DFT results

Ga7NP6 (space group I-4m2) | DFT (r2SCAN) | conventional cell volume 525.4 Å³ | number of formula units Z 2 | volume per atom 18.77 Å³
O4 Sr2 Zr1 (space group Pbca) | DFT (r2SCAN) | conventional cell volume (28 atoms) 432.0 Å³ | volume per atom 15.43 Å³
RbO3Cl (space group R3m) | DFT (PBE) | conventional cell volume (hexagonal axes) 297.4 Å³ | number of formula units Z 3 | volume per atom 19.83 Å³
Cs1 F5 Ni1 Rb2 (space group P4/mbm) | PBE+U | conventional cell volume (18 atoms) 378.7 Å³ | volume per atom 21.04 Å³
tetragonal CsO2 (space group I4/mmm) | MACE-MPA-0 (a learned potential that was trained on PBE), at its own relaxed structure and not DFT's | conventional cell volume 146.4 Å³ | number of formula units Z 2
S4 Si1 Sr2 (space group Fd-3m) | r²SCAN+rVV10 | conventional cell volume (56 atoms) 1398 Å³
Co5 Mo1 Nb1 Pt1 (space group P1) | DFT (PBEsol) | conventional cell volume 289.0 Å³ | number of atoms in the cell 24
Na2Ge(OH)6 (space group R-3) | r²SCAN+rVV10 | conventional cell volume (hexagonal axes) 373.0 Å³ | number of atoms in the cell 45 | volume per atom 8.290 Å³
Ba2Sr6Ir (space group Fm-3m) | DFT (r2SCAN) | conventional cell volume (Z = 4) 1881 Å³
NaCuCdF6 (space group P-31c) | DFT (r2SCAN) | conventional cell volume 238.7 Å³ | number of atoms in the cell 18
wurtzite AlP (space group P63mc) | r²SCAN+D3(BJ)-ATM | conventional cell volume (Z = 2) 81.44 Å³
cubic BaTiO3 | PBE+U | conventional cell volume (Z = 1) 65.32 Å³